Within r²SCAN, LiAuSn (P63/mmc) is found to have an E_hull of 0.0 meV atom⁻¹, a cohesive energy of the solid of 3.18 eV/atom, a density of states at the Fermi level of 0.25 per eV per atom, a Sommerfeld parameter γ from the bare DOS at E_F of 1.77 mJ/(mol K²), a crystal density of 9.24 g/cm3 and a DFT+SOC formation energy of -0.434 eV/atom.
CaTlN (No. 129) was studied in r²SCAN, where its lowest zone-centre optic mode frequency (negative when imaginary) equals 76.88 cm^-1, its mean linear thermal expansivity at 300 K equals 15.96 ×10⁻⁶ K⁻¹, its Grüneisen parameter at 300 K equals 1.596, its Cp (300 K) equals 69.09 J/(mol K) and its entropy (298.15 K) equals 97.71 J/(mol K).
Mn2FeGe (No. 123) was studied in r²SCAN, where its E_hull equals 28 meV atom⁻¹, its cohesive energy of the solid equals 3.86 eV/atom, its density of states at the Fermi level equals 0.59 per eV per atom, its Sommerfeld parameter γ from the bare DOS at E_F equals 5.56 mJ/(mol K²) and its crystal density equals 7.53 g/cm3.
Sr4Pd5As5 (No. 63) was studied in r²SCAN, where its E_hull equals 0.0 meV atom⁻¹, its cohesive energy of the solid equals 4.01 eV/atom, its density of states at the Fermi level equals 0.35 per eV per atom, its Sommerfeld parameter γ from the bare DOS at E_F equals 11.5 mJ/(mol K²) and its crystal density equals 6.74 g/cm3.
The (100) surface of YNi2Sb2 (No. 129) (4.4 Å thick film) was studied in PBEsol+DMFT, where its coefficient of the T-linear term in the electronic heat capacity equals 6.315 mJ/(mol K²).
Within r²SCAN, CuF3 (No. 204) is found to have a S_vib(50 K) of 4.0 J/(mol K), a S_vib(100 K) of 19.6 J/(mol K), a S_vib(200 K) of 55.2 J/(mol K), a S_vib(298 K) of 85.2 J/(mol K), a S_vib(600 K) of 147.2 J/(mol K) and a S_vib(1000 K) of 196.8 J/(mol K).
Ta5V (No. 123) was studied in PBEsol+DMFT, where its coefficient of the T-linear term in the electronic heat capacity equals 23.640 mJ/(mol K²).
Within PBEsol+DMFT, the (010) surface of NiPS (P21/c) (5.5 Å film) is found to have a coefficient of the T-linear term in the electronic heat capacity of 7.626 mJ/(mol K²).
Within r²SCAN, Cr2Ni9Cu (No. 123) is found to have an E_hull of 34 meV atom⁻¹, a cohesive energy of the solid of 4.36 eV/atom, a density of states at the Fermi level of 0.99 per eV per atom, a Sommerfeld parameter γ from the bare DOS at E_F of 28.1 mJ/(mol K²) and a crystal density of 8.82 g/cm3.
Within r2SCAN+U, Bi2NiMnO6 (No. 15) is found to have a Cv (T = 50 K) of 40 J/(mol K), a Cv (T = 100 K) of 89 J/(mol K), a Cv (T = 200 K) of 163 J/(mol K), a Cv (T = 298 K) of 201 J/(mol K), a Cv (T = 600 K) of 235 J/(mol K) and a Cv (T = 1000 K) of 244 J/(mol K).
Within PBEsol+DMFT, the (111) surface of Ta2Co6B (No. 225) (8.5 Å thick film) is found to have a coefficient of the T-linear term in the electronic heat capacity of 57.411 mJ/(mol K²).
Within PBEsol+DMFT, PdNiSb (No. 216) (constrained to the AuNiSb lattice) is found to have a coefficient of the T-linear term in the electronic heat capacity of 6.108 mJ/(mol K²).
Within r²SCAN, CrAlB (No. 63) is found to have an E_hull of 1 meV atom⁻¹, a cohesive energy of the solid of 4.75 eV/atom, a density of states at the Fermi level of 0.27 per eV per atom, a Sommerfeld parameter γ from the bare DOS at E_F of 1.92 mJ/(mol K²) and a crystal density of 4.91 g/cm3.
Within r²SCAN, Mg4Pt15Sn (No. 123) is found to have an E_hull of 2 meV atom⁻¹, a cohesive energy of the solid of 5.35 eV/atom, a density of states at the Fermi level of 0.82 per eV per atom, a Sommerfeld parameter γ from the bare DOS at E_F of 38.8 mJ/(mol K²), a crystal density of 16.96 g/cm3 and a DFT+SOC formation energy of -0.547 eV/atom.
CaRuFeP2 (No. 119) was studied in PBEsol+DMFT, where its coefficient of the T-linear term in the electronic heat capacity equals 4.745 mJ/(mol K²).
V4P2N (No. 55) was studied in r²SCAN, where its E_hull equals 58 meV atom⁻¹, its cohesive energy of the solid equals 5.31 eV/atom, its density of states at the Fermi level equals 0.62 per eV per atom, its Sommerfeld parameter γ from the bare DOS at E_F equals 10.22 mJ/(mol K²) and its crystal density equals 5.63 g/cm3.